AgInS₂ (R3̄m, #166) by r2SCAN -> band edge's slope at 300 K (conduction edge at a fixed lattice) 0.13 meV/K, band edge's zero point shift (conduction edge at a fixed lattice) -5 meV, band edge's shift at 300 K (conduction edge at a fixed lattice) 24 meV
ZnFe(PO₄)₂ (P2₁/m, #11), at a temperature of 600 K by r²SCAN+U (remark: metallic, and in good metals electrons carry most of the heat; the lattice part leaves out scattering by electrons, so may be too high) -> lattice thermal conductivity (a) 1.8 W/(m K), lattice thermal conductivity (b) 1.6 W/(m K), lattice thermal conductivity (c) 1.6 W/(m K)
CrRuO₄ (Cmmm, #65) by r²SCAN+U -> colour CIELAB (L*) 56, colour CIELAB (a*) 2, colour CIELAB (b*) 5, colour CIELAB (C*) 5
BaAuZn (P6̄m2, #187) by r2SCAN -> mean Bader charge (Ba) 1.26 e, mean Bader charge (Au) -1.16 e, mean Bader charge (Zn) -0.10 e
GeSi2As3 (C2/m) by HSE06+SOC -> undoped conductivity over relaxation time (best conducting, 600 K) 7.7e-05 ×10¹⁸ per Ω m s, undoped conductivity over relaxation time (best conducting, 900 K) 0.0068 ×10¹⁸ per Ω m s, undoped conductivity over relaxation time (second, 600 K) 6.2e-05 ×10¹⁸ per Ω m s, undoped conductivity over relaxation time (second, 900 K) 0.0060 ×10¹⁸ per Ω m s, undoped conductivity over relaxation time (third, 600 K) 4.5e-05 ×10¹⁸ per Ω m s, undoped conductivity over relaxation time (third, 900 K) 0.0040 ×10¹⁸ per Ω m s
YInF₆ (Fm3̄m, #225) by r2SCAN -> mean electron effective mass 0.68 electron masses
CoNi₃ (P6̄m2, #187), +1.5% (0001) biaxial strain by r2SCAN -> lattice constant a 2.497 Å, lattice constant c 7.998 Å, density 9.036 g/cm³, mean distance to the nearest neighbour 2.459 Å, shortest distance from Ni to its first shell of neighbours 2.454 Å, longest distance from Ni to its first shell of neighbours 2.497 Å
CaGaO(BO3) (Ccc2), electrons by r²SCAN+SOC -> Seebeck coefficient at 300 K (doping 1e+18 per cm³) -409 μV/K, Seebeck coefficient at 300 K (doping 1e+19 per cm³) -217 μV/K, Seebeck coefficient at 300 K (doping 1e+20 per cm³) -71 μV/K